First-principles data

Task: estimate the r2SCAN+U result for MoCrO3 (P2/c).
Answer: conventional cell volume (20 atoms) 217.0 Å³ and volume per atom 10.85 Å³

Q: What does r2SCAN+rVV10 give for Ti3Cs4S14 (C2/c)?
A: The conventional cell volume is 2250 Å³ and the number of atoms in the cell is 84.

Task: estimate the r2SCAN result for B2AlSb3 (C2221).
Answer: volume of the unit cell (24 atoms) 518.9 Å³

Q: What does r2SCAN give for CuTi2 (I4/mmm)?
A: The unit cell volume is 91.48 Å³, the number of formula units Z is 2 and the volume per atom is 15.25 Å³.